## In₀.₁₈₇₅Al₀.₈₁₂₅As₀.₇₅P₀.₂₅/Ga₀.₈₇₅In₀.₁₂₅As interface on a (110) GaAs substrate
HSE06+SOC results
CBO (second layer − the first layer): -0.243 eV
VBO (first layer − the second layer): -0.574 eV
theoretical energy gap of the first layer: 1.925 eV
theoretical energy gap of the second layer: 1.108 eV

## MgTe₀.₅₆₂₅S₀.₄₃₇₅/Zn₀.₉₃₇₅Hg₀.₀₆₂₅Te interface on a (110) ZnTe substrate
HSE06+SOC results
CBO (second layer − the first layer): -0.066 eV
VBO (first layer − the second layer): -0.974 eV
theoretical energy gap of the first layer: 2.823 eV
theoretical energy gap of the second layer: 1.783 eV

## Ga0.625In0.375As/Ga0.5625In0.4375P interface on a (001) Ga0.625In0.375As substrate
HSE06+SOC results
CBO (second layer − the first layer): 0.515 eV
VBO (first layer − the second layer): 0.290 eV
theoretical energy gap of the first layer: 0.743 eV
theoretical energy gap of the second layer: 1.55 eV

## Si₀.₀₆₂₅Ge₀.₉₀₆₂₅Sn₀.₀₃₁₂₅/Si₀.₄₃₇₅Ge₀.₄₃₇₅Sn₀.₁₂₅ interface on a (110) Ge substrate
HSE06+SOC results
CBO (second layer − the first layer): -0.0742 eV
VBO (first layer − the second layer): 0.146 eV
theoretical energy gap of the first layer: 0.672 eV
theoretical energy gap of the second layer: 0.744 eV

## Al₀.₃₁₂₅Ga₀.₆₈₇₅As₀.₀₆₂₅Sb₀.₉₃₇₅/InSb₀.₁₂₅As₀.₈₇₅ interface on a (110) GaSb substrate
HSE06+SOC results
CBO (second layer − the first layer): -1.084 eV
VBO (first layer − the second layer): 0.292 eV
theoretical energy gap of the first layer: 0.939 eV
theoretical energy gap of the second layer: 0.147 eV

## Al0.625Ga0.375N/Al0.25Ga0.75N on In0.125Al0.875N(0001)
HSE06+SOC results
CBO (second layer − the first layer): -0.466 eV
theoretical energy gap of the first layer: 4.459 eV
theoretical energy gap of the second layer: 3.776 eV

## Cd0.625Mg0.375Te/InSb on InSb(110)
HSE06+SOC results
remark: this method failed a lab check: barrier for electrons
CBO (second layer − the first layer): -0.759 eV

## AlP₀.₅₆₂₅As₀.₄₃₇₅/GaAs₀.₆₂₅P₀.₃₁₂₅Sb₀.₀₆₂₅ interface on a (001) GaAs substrate
HSE06+SOC results
CBO (second layer − the first layer): 0.289 eV
VBO (first layer − the second layer): -0.744 eV
theoretical energy gap of the first layer: 1.902 eV
theoretical energy gap of the second layer: 1.447 eV

## Ga₀.₁₂₅In₀.₈₇₅As/In₀.₈₁₂₅Al₀.₀₆₂₅Ga₀.₁₂₅As interface on a (001) InP substrate
HSE06+SOC results
CBO (second layer − the first layer): 0.0962 eV
VBO (first layer − the second layer): 0.0562 eV
theoretical energy gap of the first layer: 0.369 eV
theoretical energy gap of the second layer: 0.522 eV

## Al₀.₈₁₂₅Ga₀.₁₈₇₅As₀.₁₂₅P₀.₈₇₅/GaP interface on a (001) GaP substrate
HSE06+SOC results
CBO (second layer − the first layer): 0.490 eV
VBO (first layer − the second layer): -0.359 eV
theoretical energy gap of the first layer: 2.087 eV
theoretical energy gap of the second layer: 2.218 eV

## Ga0.5625In0.4375Sb/Al0.6875In0.3125Sb interface on a (001) Ga0.5625In0.4375Sb substrate
HSE06+SOC results
CBO (second layer − the first layer): 0.791 eV
VBO (first layer − the second layer): 0.289 eV
theoretical energy gap of the first layer: 0.236 eV
theoretical energy gap of the second layer: 1.316 eV

## KNbO₃/Ca₀.₅Ba₀.₅TiO₃ interface on a (001) KNbO₃ substrate
a dielectric-dependent hybrid+SOC results
remark: this method failed a lab check: barrier for electrons
CBO (second layer − the first layer): 0.515 eV

## β-Ga₂O₃/β-Ga₁.₂₅Al₀.₇₅O₃ interface on a (010) β-Al₀.₇₅In₀.₂₅GaO₃ substrate
a dielectric-dependent hybrid+SOC results
CBO (second layer − the first layer): 0.753 eV
theoretical energy gap of the first layer: 5.050 eV
theoretical energy gap of the second layer: 5.786 eV

## CdS₀.₂₅Se₀.₄₃₇₅Te₀.₃₁₂₅/In₀.₇₅Al₀.₂₅As₀.₇₅Sb₀.₂₅ interface on a (110) GaSb substrate
HSE06+SOC results
remark: this method failed a lab check: barrier for electrons
CBO (second layer − the first layer): -0.0429 eV

## GaAs/In0.4375Ga0.5625As0.25P0.75 on GaAs(001)
HSE06+SOC results
CBO (second layer − the first layer): 0.054 eV
VBO (first layer − the second layer): 0.290 eV
theoretical energy gap of the first layer: 1.304 eV
theoretical energy gap of the second layer: 1.648 eV

## β-Ga₂O₃/β-Al₀.₅In₀.₂₅Ga₁.₂₅O₃ interface on a (010) β-In₀.₂₅Ga₁.₇₅O₃ substrate
a dielectric-dependent hybrid+SOC results
CBO (second layer − the first layer): 0.254 eV
theoretical energy gap of the first layer: 4.856 eV
theoretical energy gap of the second layer: 5.067 eV

## Sr0.5Ba0.5ZrO3/Ca0.5Ba0.5HfO3 interface on a (001) Ca0.5Ba0.5HfO3 substrate
a dielectric-dependent hybrid+SOC results
remark: this method failed a lab check: barrier for electrons
CBO (second layer − the first layer): 0.485 eV

## Ge/Ge₀.₈₁₂₅Si₀.₁₈₇₅ interface on a (001) Si₀.₀₃₁₂₅Ge₀.₉₆₈₇₅ substrate
HSE06+SOC results
CBO (second layer − the first layer): -0.00598 eV
VBO (first layer − the second layer): 0.131 eV
theoretical energy gap of the first layer: 0.714 eV
theoretical energy gap of the second layer: 0.839 eV

## Zn₀.₂₅Mg₀.₇₅Se₀.₃₇₅Te₀.₆₂₅/MgS₀.₃₇₅Se₀.₃₁₂₅Te₀.₃₁₂₅ interface on a (001) ZnTe substrate
HSE06+SOC results
CBO (second layer − the first layer): -0.056 eV
VBO (first layer − the second layer): 0.452 eV
theoretical energy gap of the first layer: 2.561 eV
theoretical energy gap of the second layer: 2.957 eV

## Al₀.₈₇₅In₀.₁₂₅As/Ge₀.₈₇₅Si₀.₁₂₅ interface on a (110) Ge substrate
HSE06+SOC results
remark: this method failed a lab check: barrier for electrons
CBO (second layer − the first layer): -0.061 eV

## In0.6875Al0.3125As0.125Sb0.875/Ga0.625Al0.375Sb interface on a (001) Ga0.625Al0.375Sb substrate
HSE06+SOC results
CBO (second layer − the first layer): 0.275 eV
VBO (first layer − the second layer): 0.143 eV
theoretical energy gap of the first layer: 0.631 eV
theoretical energy gap of the second layer: 1.05 eV

## Si0.125Ge0.875/Si0.875Ge0.125 on Si0.875Ge0.125(001)
HSE06+SOC results
CBO (second layer − the first layer): -0.308 eV
VBO (first layer − the second layer): 0.784 eV
theoretical energy gap of the first layer: 0.594 eV
theoretical energy gap of the second layer: 1.07 eV

## GaP/Al₀.₅₆₂₅Ga₀.₄₃₇₅As₀.₃₁₂₅P₀.₆₈₇₅ interface on a (001) GaAs₀.₁₈₇₅P₀.₈₁₂₅ substrate
HSE06+SOC results
CBO (second layer − the first layer): -0.218 eV
VBO (first layer − the second layer): 0.125 eV
theoretical energy gap of the first layer: 2.112 eV
theoretical energy gap of the second layer: 2.020 eV

## Zn0.3125Cd0.6875S0.375Se0.625/CdS0.8125Se0.1875 on InP(001)
HSE06+SOC results
CBO (second layer − the first layer): -0.136 eV
VBO (first layer − the second layer): 0.253 eV
theoretical energy gap of the first layer: 1.787 eV
theoretical energy gap of the second layer: 1.905 eV